DFT results

Crystal, Symmetry, Method, Remark, Result
hexagonal palladium selenide (PdSe), P6₃/mmc, PBEsol, -, conventional cell volume 71.51 Å³; number of atoms in the cell 4; volume per atom 17.88 Å³
rhombohedral aluminum boride (Al₂B), R3̄m, OFR2, -, "conventional cell volume (hexagonal axes, 18 atoms) 227.0 Å³"
orthorhombic potassium phosphide (K₂P₃), Fmmm, HSEsol, -, conventional cell volume 1121 Å³; number of formula units Z 8
Li4Pt5O12, P2/m, r2SCAN, -, conventional cell volume (21 atoms) 229.5 Å³
tetragonal chromium ruthenium palladium nitride (Cr₆RuPdN₂), P4/mmm, SevenNet-l3i5 (machine-learned potential), -, conventional cell volume (Z = 1) 114.2 Å³
cubic scandium magnesium tantalum sulfide (ScMg₂TaS₆), Fm3̄m, PET-OMAD-S (machine-learned potential), -, conventional cell volume 889.0 Å³; number of atoms in the cell 40; volume per atom 22.22 Å³
KAgTa2O6, R32, MACE-MPA-0 (machine-learned potential), doubtful, "conventional cell volume (hexagonal axes, 30 atoms) 388.8 Å³; volume per atom 12.96 Å³"
SnSiAs2, I-42d, rMS-RPBEl, -, conventional cell volume 386.0 Å³; number of formula units Z 4
cubic Co₃As₂O₆, I4̄3m, r2SCAN+U, -, conventional cell volume (44 atoms) 669.2 Å³; volume per atom 15.21 Å³
MnBi2Te4, R-3m, PET-OMat-S+D3(BJ) (machine-learned potential), not the ground state, "conventional cell volume (hexagonal axes, 21 atoms) 643.6 Å³"
orthorhombic Sb₂SSeI₂, Pmn2₁, PBE+D3(BJ), -, conventional cell volume 357.5 Å³; number of formula units Z 2
rhombohedral radium tin chloride (RaSnCl₆), R3̄, revTPSS, -, "conventional cell volume (hexagonal axes, 24 atoms) 663.9 Å³; volume per atom 27.66 Å³"
rhombohedral lanthanum cobalt manganese oxide (La₂CoMnO₆), R3̄, r2SCAN, -, conventional cell volume (hexagonal axes) 348.1 Å³; number of atoms in the cell 30
monoclinic CsGeBr₂Cl, Cm, PBE, -, conventional cell volume (Z = 2) 362.5 Å³
trigonal hafnium zirconium ruthenium nitride (Hf₃Zr₂RuN₆), P3m1, SOGGA11, -, conventional cell volume (Z = 1) 139.4 Å³
tetragonal ordered V₂Si₀.₂₅Ge₀.₇₅, P422, PBEsol, -, conventional cell volume (12 atoms) 161.9 Å³